formula, symmetry, case, method, calculated band gap [eV], observed
chalcopyrite copper gallium disulfide, "I-42d, tetragonal", -, GW (G0W0@HSE06), 2.1, "band gap = 2.53 eV (chalcopyrite, 298 K, direct)"
C3N3Cl3, C2/c, -, HSE06, 5.2, -
K2PbCdCl6, P4mm, -, HSE06, 3.4, -
monoclinic Nb2Mo3, "C2/m, monoclinic", -, r2SCAN, 0.0, -
tetragonal CdZn2S3, "I-4m2, tetragonal", +0.75% biaxial strain in the (001) plane, LDA, 1.5, -
tetragonal TiMo3, "P4/mmm, tetragonal", -, HSE06, 0.0, -
trigonal Nb2Ta3Mo4, "P-3m1, trigonal", -, HISS, 0.0, -
monoclinic TlNaTeBr4Cl2, "C2, monoclinic", on the lattice of KNaTeBr4Cl2, HSE06, 2.8, -